Calculated properties

At the r²SCAN+rVV10 level, Ge5Si in P3m1 shows a volume of the unit cell (6 atoms) of 133.4 Å³ and a volume per atom of 22.24 Å³. At the r2SCAN meta-GGA level, HfTa2W4 in P1 shows a volume of the unit cell (Z = 11) of 1341 Å³. According to DFT (PBE), hexagonal Co6NiRh in P-6m2, No. 187 has a volume of the unit cell (Z = 1) of 91.12 Å³. At the PW91 level, trigonal Ba3SrNb2O9 in P-3m1, No. 164 shows a volume of the unit cell of 241.2 Å³, a number of atoms in the cell of 15 and a volume per atom of 16.08 Å³.